- Zn3SeTe2 (space group P63mc): SOGGA elastic constant C13 31.63 GPa, elastic constant C33 107.1 GPa, elastic constant C44 19.84 GPa, Poisson's ratio (Hill average) 0.309, longitudinal speed of sound in a polycrystal 3.905 km/s, transverse speed of sound in a polycrystal 2.055 km/s
- Mo-Cu compound MoCu (space group P4/mmm): DFT-PBEsol elastic constant C13 172.9 GPa, elastic constant C33 278.9 GPa, elastic constant C44 130.1 GPa, Poisson's ratio (Hill average) 0.372, longitudinal speed of sound in a polycrystal 5.549 km/s, transverse speed of sound in a polycrystal 2.508 km/s
- PtCoO2 (space group R-3m): DFT-PBEsol elastic constant C13 178.5 GPa, elastic constant C33 667.7 GPa, elastic constant C44 83.34 GPa, Poisson's ratio (Hill average) 0.324, longitudinal speed of sound in a polycrystal 5.911 km/s, transverse speed of sound in a polycrystal 3.019 km/s
- Gd-Rh-Al compound Gd2Rh3Al (space group R-3m): DFT-HSE06 elastic constant C13 91.36 GPa, elastic constant C33 256.9 GPa, elastic constant C44 25.57 GPa, largest spin moment on one atom 7.120 μB, Poisson's ratio (Hill average) 0.336, longitudinal speed of sound in a polycrystal 4.424 km/s
- Sr-Eu-Mg-Ag compound Sr5EuMg2Ag4 (space group I4/mmm): DFT-PBEsol elastic constant C13 23.23 GPa, elastic constant C33 34.56 GPa, elastic constant C44 19.44 GPa, largest spin moment on one atom 6.875 μB, Poisson's ratio (Hill average) 0.289, longitudinal speed of sound in a polycrystal 3.100 km/s
- scandium indium lead bromide (ScInPbBr6) (space group P312): DFT-r2SCAN elastic constant C13 11.11 GPa, elastic constant C33 14.46 GPa, elastic constant C44 6.07 GPa, Poisson's ratio (Hill average) 0.369, longitudinal speed of sound in a polycrystal 2.254 km/s, transverse speed of sound in a polycrystal 1.027 km/s
- Nb-Rh-Co compound NbRhCo2 (space group P4/mmm): DFT-PBEsol elastic constant C13 189.2 GPa, elastic constant C33 406.6 GPa, elastic constant C44 190.2 GPa, Drude plasma energy (mean over directions) 4.842 eV, Drude plasma energy (in the basal plane) 4.774 eV, Drude plasma energy (along c) 4.975 eV